First-principles data

Q: What does GGA-PBEsol give for NaTlInNbTe4 (I222)?
A: The volume of the conventional unit cell is 516.5 Å³, the number of formula units Z is 2 and the volume per atom is 32.28 Å³.